Simulation summary

| crystal | space group | system | theory | remark | result |
|---|---|---|---|---|---|
| InGaS2Se(010) surface | Cm | 5.7 Å film | TM | - | conduction band minimum below the vacuum level 4.1 eV |
| Zr2VCrGe2 | Immm | - | r2SCAN+rVV10 | doubtful: the cells may be in different spin or electronic states, so their differences needn't come from the stated change | average volume per atom 17 Å^3/atom |
| magnesium manganite | I41/a | - | r2SCAN+U | - | energy separation to the next valence band of the same spin 0.06 eV |
| Y7Te2 | Pnma | - | r2SCAN+rVV10 | - | calculated band-gap energy (incl. SOC) 0.00 eV |